{"compound": "C2 Ge1 Si2 Sn1", "space_group": "P6_3mc", "method": "OFR2", "N(E) within ~0.4 eV of EF [states/eV per atom]": 0.136}
{"compound": "Ca5 N4 U1", "space_group": "C2/m", "method": "r2SCAN meta-GGA", "magnetic moment per atom [μB/atom]": 0.0}
{"compound": "FeGa3", "space_group": "P42/mnm", "system": "Pb substituting for Ga (2-fold site), 8.33% Pb", "method": "DFT-LDA", "remark": "doubtful: the moment doesn't fit the electron count, so bands are partly filled on this k-mesh", "net magnetic moment of the simulation cell (spin only) [μ_B]": 0.830, "largest atomic spin magnetic moment [μ_B]": 0.278}
{"compound": "Be1 Mg1 P4 Si2 (100) surface", "space_group": "I-4", "method": "the study of adsorption in HSE06+D4 (starting from r²SCAN's structures)", "O adsorption energy (HSE06+D4) [eV]": -2.18, "S adsorption energy (HSE06+D4) [eV]": -2.23, "oxygen adsorption energy minus sulfur adsorption energy using HSE06 with the D4 dispersion correction [eV]": 0.053}